[LDA] tetragonal ordered InP₀.₂₅As₀.₂₅Sb₀.₅ [I4̄]: cell volume V (16 atoms) = 474.6 Å³
[r²SCAN] triclinic HgPbSe₂Te₂Zn₂ [P1]: unit cell volume (Z = 1) = 240.9 Å³
[r²SCAN] monoclinic BaO₅SnZr [Cm]: unit-cell volume = 1635 Å³, number of atoms in the cell = 112
[r²SCAN] SiGe [Iba2]: unit cell volume = 313.5 Å³, number of atoms in the cell = 16
[r²SCAN] tetragonal Ge₆Ir₄Y [I4̄2m]: volume of the unit cell (Z = 2) = 390.7 Å³, volume per atom = 17.76 Å³
[PET-OMAD-S (machine-learned potential)] monoclinic AgLaSe₃Sr [C2/m]: cell volume V (24 atoms) = 654.3 Å³
[vdW-DF-C09] orthorhombic Ag₂Cd₆SrZn₂ [Amm2]: unit cell volume (Z = 2) = 448.7 Å³
[r2SCAN+D4] monoclinic AsO₃Sb [P2₁/c]: unit cell volume (20 atoms) = 343.0 Å³